DFT results

LDA run on Sc3MnPb2 (No. 164) (remark: doubtful: it includes the strain energy of another functional's geometry) finished: energy of mixing from Sc2Pb and Mn2Pb in the P63/mmc structure = -25.76 meV/atom